r2SCAN gives Sc2ZrNi9 intermetallic in R-3m a shear modulus of 76.3 GPa, a Young's modulus of 200 GPa, a Poisson ratio of 0.31, a density of 7.62 g/cm³, a hydrostatic bulk modulus of 177 GPa and a universal anisotropy index of 0.24.

r2SCAN gives MgZn3S4 (magnesium zinc sulfide) in I-42m a shear modulus of 30.5 GPa, a Young's modulus of 80.4 GPa, a Poisson ratio of 0.32, a density of 3.56 g/cm³, a hydrostatic bulk modulus of 73.3 GPa and a universal anisotropy index of 0.94.

r2SCAN predicts that chalcopyrite Ga2AsP in I-42d has a shear modulus of 52.7 GPa, a Young's modulus of 130 GPa, a Poisson ratio of 0.23, a density of 4.75 g/cm³, a hydrostatic bulk modulus of 79.9 GPa and a universal anisotropy index of 0.42.

r2SCAN predicts that HfTiCu3 intermetallic in P4/nmm has a shear modulus of 62.8 GPa, a Young's modulus of 165 GPa, a Poisson ratio of 0.31, a density of 9.50 g/cm³, a hydrostatic bulk modulus of 146 GPa and a universal anisotropy index of 1.2.

r2SCAN+U gives GaCrMoO6 (gallium chromium molybdenum oxide) in P4_2nm a shear modulus of 107 GPa, a Young's modulus of 276 GPa, a Poisson ratio of 0.29, a density of 5.60 g/cm³, a hydrostatic bulk modulus of 221 GPa and a universal anisotropy index of 1.6.

r2SCAN gives Sc2Ni2Sn in P4/mbm a shear modulus of 44 GPa and a Young's modulus of 117 GPa.

r2SCAN+rVV10 predicts that C10H10F4N3NbO in Cc has a shear modulus of 8.8 GPa, a Young's modulus of 23.1 GPa, a Poisson ratio of 0.31, a density of 2.10 g/cm³, a hydrostatic bulk modulus of 18.0 GPa and a universal anisotropy index of 2.5.

r2SCAN predicts that V3CrB2 (vanadium chromium boride) in Amm2 has a shear modulus of 168 GPa and a Young's modulus of 402 GPa.

r2SCAN gives Nd3Th8 in R-3m a shear modulus of 30 GPa and a Young's modulus of 76 GPa.

r2SCAN gives Sr2MgRhO6 (strontium magnesium rhodium oxide) in I4/m a shear modulus of 53.2 GPa, a Young's modulus of 142 GPa, a Poisson ratio of 0.33, a density of 5.45 g/cm³, a hydrostatic bulk modulus of 139 GPa and a universal anisotropy index of 0.48.

r2SCAN gives NaInMo2O8 (sodium indium molybdenum oxide) in P-1 a shear modulus of 15.1 GPa, a Young's modulus of 39.8 GPa, a Poisson ratio of 0.32, a density of 4.03 g/cm³, a hydrostatic bulk modulus of 27.9 GPa and a universal anisotropy index of 5.9.

r2SCAN gives ScTiIn intermetallic in Cmcm a shear modulus of 42.0 GPa, a Young's modulus of 107 GPa, a Poisson ratio of 0.28, a density of 5.50 g/cm³, a hydrostatic bulk modulus of 80.5 GPa and a universal anisotropy index of 0.77.

r2SCAN gives VMoC (vanadium molybdenum carbide) in P3m1 a shear modulus of 153 GPa, a Young's modulus of 384 GPa, a Poisson ratio of 0.25, a density of 7.57 g/cm³, a hydrostatic bulk modulus of 260 GPa and a universal anisotropy index of 0.40.

r2SCAN+rVV10 gives Ta3CSe3 in R-3 a shear modulus of 33.4 GPa, a Young's modulus of 85.4 GPa, a Poisson ratio of 0.28, a density of 10.2 g/cm³, a hydrostatic bulk modulus of 54.0 GPa and a universal anisotropy index of 4.0.

r2SCAN predicts that MnFe2 in Fd-3m has a shear modulus of 74 GPa and a Young's modulus of 184 GPa.

r2SCAN gives Fe2Rh3Ir3 intermetallic in Pmmm a shear modulus of 146 GPa, a Young's modulus of 372 GPa, a Poisson ratio of 0.27, a density of 15.2 g/cm³, a hydrostatic bulk modulus of 275 GPa and a universal anisotropy index of 0.55.

r2SCAN predicts that Y2HfO5 (yttrium hafnium oxide) in C2/c has a shear modulus of 62.0 GPa, a Young's modulus of 164 GPa, a Poisson ratio of 0.32, a density of 6.42 g/cm³, a hydrostatic bulk modulus of 150 GPa and a universal anisotropy index of 0.61.

r2SCAN predicts that scandium monoxide in P6_3/mmc has a shear modulus of 131 GPa, a Young's modulus of 321 GPa, a Poisson ratio of 0.22, a density of 4.58 g/cm³, a hydrostatic bulk modulus of 191 GPa and a universal anisotropy index of 0.11.

r2SCAN+rVV10 gives CrIrTe4 (chromium iridium telluride) in C2/m a shear modulus of 18.0 GPa, a Young's modulus of 48.1 GPa, a Poisson ratio of 0.34, a density of 8.29 g/cm³, a hydrostatic bulk modulus of 45.5 GPa and a universal anisotropy index of 1.9.

r2SCAN+rVV10 gives Ba2PaAs3 (barium protactinium arsenide) in C2/m a shear modulus of 31 GPa and a Young's modulus of 78 GPa.

r2SCAN gives selenium monosulfide in P3_121 a shear modulus of 6.7 GPa and a Young's modulus of 16.9 GPa.

r2SCAN gives Na3InO3 (sodium indium oxide) in P-1 a shear modulus of 21 GPa and a Young's modulus of 54 GPa.

r2SCAN gives Sr2Ga7Al intermetallic in P-4m2 a shear modulus of 32.2 GPa, a Young's modulus of 81.8 GPa, a Poisson ratio of 0.27, a density of 5.47 g/cm³, a hydrostatic bulk modulus of 58.5 GPa and a universal anisotropy index of 0.27.

r2SCAN gives ScFe3C (scandium iron carbide) in Pm-3m a shear modulus of 65.4 GPa, a Young's modulus of 164 GPa, a Poisson ratio of 0.25, a density of 6.21 g/cm³, a hydrostatic bulk modulus of 110 GPa and a universal anisotropy index of 0.62.